Calculated properties

## marcasite-type OsP2 (space group Pnnm), (010) surface, 8.8 Å film
DFT-PBE results
conduction band minimum below the vacuum level: 5.1 eV

## ordered AlP0.8As0.2 (space group R3m), (11-20) surface plane, 7.8 Å film
revPBE+D3 results
surface ionization potential: 5.4 eV